Simulation summary

* RuAl₆(110) (Cmcm), Al-terminated, with 2 Al beneath: r²SCAN work function 4.53 eV
* monoclinic H₂CdO₂, (001)-plane biaxial strain: +3%, cell clamped out of plane: r²SCAN static permittivity 7.6
* Hf₃ZrC₂Te₂ (P3m1): MS-B86bl density of states within about 0.2 eV of the Fermi level 0.223 states/eV per atom
* Ca5Y3Se8 (R-3m): r²SCAN+rVV10 interband ε2 (3 eV) 0.61, interband ε2 (5 eV) 5.4
* VNiRh₂ (R3̄m): r²SCAN states at the Fermi level 0.64 per eV per atom
* Ta₂AlC MAX phase: PBE elastic constant C33 326 GPa, elastic constant C44 151 GPa, elastic constant C66 113 GPa
* Ta₅NbMo₆(001) (Immm), 6.8 Å slab: LDA work function 4.54 eV
* zincblende GaAs (F4̄3m), Se on the As site (SeAs): r²SCAN with HSE06 band edges (remark: further charges may be stable) transition level below conduction band (+1/0) 0.01 eV [measured: GaAs (zincblende, F-43m): defect level below the conduction band = 0.00589 eV (for Se, donor)]